Computed values

Task: estimate the r²SCAN+rVV10 result for TmIn3(100) on TaON(11-1) (remark: this method failed a lab check: work of separation).
Answer: separation work 1.76 J/m2

Task: estimate the r²SCAN+rVV10 result for P63mc InN(10-10) on C2/c SrSiO3(11-1).
Answer: separation work 0.881 J/m2, smallest cross-interface atomic separation 2.24 Å and interface dipole 0.462 eV

Task: estimate the r²SCAN+rVV10 result for Bi3Se4(0001) on rhombohedral Al2O3(0001) (remark: this method failed a lab check: work of separation).
Answer: separation work 0.481 J/m2

Q: What does r²SCAN+rVV10 give for SrMg2Bi2(0001) on AgCoO2(0001)?
A: The separation work is 2.66 J/m2, the smallest cross-interface atomic separation is 1.98 Å and the interface dipole is 0.138 eV.

Task: estimate the r²SCAN+rVV10 result for P-3m1 Co2AlSi2(0001) on C2/c BiVO4(11-1) (remark: this method failed a lab check: work of separation).
Answer: separation work 1.06 J/m2

Task: estimate the r²SCAN+rVV10 result for W5Si3(100) on PbSe(100) (remark: this method failed a lab check: work of separation).
Answer: separation work 1.49 J/m2

Task: estimate the r²SCAN+rVV10 result for K2O(111) on Ag2ZnSnS4(001).
Answer: separation work 0.843 J/m2, smallest cross-interface atomic separation 2.01 Å and interface dipole -2.21 eV

Task: estimate the r²SCAN+rVV10 result for Pnma GeS(100) on F-43m AlSb(110).
Answer: separation work 0.31 J/m2, smallest cross-interface atomic separation 2.32 Å and interface dipole -0.73 eV

Task: estimate the r²SCAN+rVV10 result for ScAs(100) on NiAl(110).
Answer: separation work 1.74 J/m2, smallest cross-interface atomic separation 2.33 Å and Φ(ScAs) − Φ(NiAl) -0.57 eV

Q: What does r²SCAN+rVV10 give for P42/mnm MgSb2O6(101) on P21 Te2O5(001)?
A: The separation work is 1.57 J/m2, the smallest cross-interface atomic separation is 1.94 Å and the interface dipole is 0.496 eV.

Q: What does r²SCAN+rVV10 give for P21/c MoO2(10-1) on P63/mmc Mg(0001), fit 2?
A: The separation work is 2.28 J/m2, the smallest cross-interface atomic separation is 1.90 Å and the Φ(MoO2) − Φ(Mg) is 0.921 eV.

Q: What does r²SCAN+rVV10 give for Fm-3m PbSe(100) on P-3m1 CaMg2N2(0001)?
A: The separation work is 0.71 J/m2, the smallest cross-interface atomic separation is 2.45 Å and the interface dipole is 0.87 eV.